Simulation summary

formula	symmetry	experimental value	functional	CV at 50 K [J/(mol K)]	CV at 100 K [J/(mol K)]	CV at 200 K [J/(mol K)]	CV at 298 K [J/(mol K)]	CV at 600 K [J/(mol K)]	CV at 1000 K [J/(mol K)]
Aurivillius-phase strontium bismuth niobate (SrBi2Nb2O9)	Cmc2_1	heat capacity = 286.4 J/(mol K) (298.15 K)	r²SCAN	60	136	232	280	328	342
orthorhombic CuS	Cmcm	CuS (P63/mmc): heat capacity = 47.8 J/(mol K) (298 K)	r²SCAN	14.6	27.8	40.8	45.2	48.6	49.4